DFT results

Compound, Symmetry, Theory, Result
potassium fluorohafnate, P-3, r²SCAN+rVV10, cell volume (Z = 1) 136.6 Å³
SrPdH6, R-3m, DFT (LDA), "cell volume (hexagonal axes, 24 atoms) 224.6 Å³; volume per atom 9.357 Å³"
ZrTiPd2, P4/mmm, SevenNet-0 (machine-learned potential), cell volume 70.53 Å³; number of formula units Z 1
ScAg4, I4/m, DFT (LDA), cell volume 165.2 Å³; number of atoms in the cell 10; volume per atom 16.52 Å³
HgSnAs, C2, PET-OMat-S (machine-learned potential), cell volume 344.5 Å³; number of formula units Z 4
SrGeO3, Pm-3m, vdW-DF-cx, cell volume (5 atoms) 55.25 Å³
Ag2Ga2SeSTe2, C2, SevenNet-l3i5 (machine-learned potential), cell volume 442.7 Å³; number of formula units Z 2
La2Ni4CuGe3, P-4m2, DFT-r2SCAN, cell volume 168.2 Å³; number of formula units Z 1